Computed values

chalcopyrite CuInS2 by HSE06+D3 (remark: the highest of several in any direction) -> νLO(Γ) 366 cm^-1
scheelite-type CaMoO4 (space group I4_1/a) by DFT (r2SCAN) (remark: the highest of several in any direction) -> νLO(Γ) 917 cm^-1